When SrMnOTe (Cmcm, No. 63) is calculated with CHGNet 0.3.0 (machine-learned potential) (remark: doubtful: it relaxed to a cell whose proportions differ from the given one's by over 8%), the unit cell volume is 406.0 Å³ and the number of atoms in the cell is 16. When Hf2Pd3Ag (P4mm) is calculated with SevenNet-0 (machine-learned potential), the unit-cell volume is 105.6 Å³ and the number of atoms in the cell is 6. When Si₃TeO₈ (C2, No. 5) is calculated with DFT-r2SCAN, the volume of the unit cell (Z = 2) is 367.0 Å³. When Nb3MoAl2C2 (P3m1) is calculated with DFT-PBEsol, the cell volume V (8 atoms) is 112.0 Å³ and the volume per atom is 14.00 Å³. When BSi₂P (I4̄2d, No. 122) is calculated with vdW-DF3-opt1, the volume of the conventional unit cell is 244.0 Å³, the number of atoms in the cell is 16 and the volume per atom is 15.25 Å³. When CrPdAs (Pnma, No. 62) is calculated with r²SCAN+rVV10, the unit cell volume is 183.9 Å³, the number of atoms in the cell is 12 and the volume per atom is 15.33 Å³. When Pt5Cu4 (I4/mmm) is calculated with DFT-r2SCAN, the unit cell volume (Z = 2) is 248.4 Å³. When WCo₂ (C2/m, No. 12) is calculated with HISS, the volume of the unit cell (12 atoms) is 139.0 Å³. When TiVO4 (Pmn21) is calculated with DFT-PBEsol, the cell volume is 120.4 Å³, the number of atoms in the cell is 12 and the volume per atom is 10.03 Å³. When Ba₂CBi (Cc, No. 9) is calculated with r²SCAN+rVV10, the cell volume V (Z = 8) is 1095 Å³. We ran DFT-r2SCAN on BaPd4Sn12 (Im-3) and found that its unit cell volume is 860.5 Å³ and its number of atoms in the cell is 34. We ran revPBE on C15 NdIr₂ and found that its cell volume V (24 atoms) is 460.8 Å³ and its volume per atom is 19.20 Å³. We ran PET-OMAD-S (machine-learned potential) on HfOS (P2₁3, No. 198) and found that its unit-cell volume is 178.6 Å³ and its number of atoms in the cell is 12. We ran DFT-r2SCAN on SrMg₂P₂ (I4/mmm, No. 139) and found that its unit cell volume is 226.3 Å³, its number of formula units Z is 2 and its volume per atom is 22.63 Å³. We ran r²SCAN+D3(BJ) on C₂N₂Se₃ (Pnma, No. 62) and found that its volume of the conventional unit cell (28 atoms) is 589.6 Å³. We ran DFT-PBEsol on CaInAlCl₆ (P312, No. 149) and found that its unit cell volume (9 atoms) is 255.3 Å³.